DFT results

With PBEsol, we obtain for Cs2NaSbSe4 (space group I-42m) a density of 4.42 g cm⁻³.
With r2SCAN, we obtain for VNiP (space group P-62m) a density of 6.67 g cm⁻³, a formation energy with respect to competing phases of 19 meV per atom and a N(EF) of 0.48 per eV per atom.
Calculations on Nb4O5 (space group I4/mmm) with r2SCAN yield a density of 6.25 g cm⁻³, a formation energy with respect to competing phases of 479 meV per atom, a cohesive energy of the solid of 6.38 eV atom⁻¹ and a N(EF) of 1.26 per eV per atom.
Calculations on BaNiPdAs2 (space group I4/mmm) with r2SCAN yield a density of 7.09 g cm⁻³, a cohesive energy of the solid of 4.09 eV atom⁻¹ and a N(EF) of 0.608 per eV per atom.